MACE-MPA-0 (machine-learned potential) predicts that BaCa3Se4 [P63/mmc] has a volume of 29.1 Å³/atom.